When InGeS3 in C2/m, monoclinic is calculated with DFT-HSE06, the electronic dielectric constant is 6.62, the refractive index is 2.57, the birefringence Δn is 0.229, the normal-incidence reflectivity from ε_∞ is 0.194 and the optical polarizability is 17.6 Å³ per formula unit.

We ran DFT-HSE06 on As2Se5 in Fdd2, orthorhombic and found that its electronic dielectric constant is 5.98, its refractive index is 2.45, its birefringence Δn is 0.211, its normal-incidence reflectivity from ε_∞ is 0.176 and its optical polarizability is 31.9 Å³ per formula unit. In experiments on As2Se5 (amorphous, glass), the refractive index is 2.653 (at 5000 nm).

When TaMn2Ba3O9 in C2/m, monoclinic is calculated with DFT-HSE06, the electronic dielectric constant is 7.22, the refractive index is 2.69, the birefringence Δn is 0.873, the normal-incidence reflectivity from ε_∞ is 0.209 and the optical polarizability is 31.1 Å³ per formula unit.

We ran DFT-HSE06 on Mn4Sr7O13 in P2_1/c, monoclinic and found that its electronic dielectric constant is 4.01, its refractive index is 2.00, its birefringence Δn is 0.115, its normal-incidence reflectivity from ε_∞ is 0.111 and its optical polarizability is 40.4 Å³ per formula unit.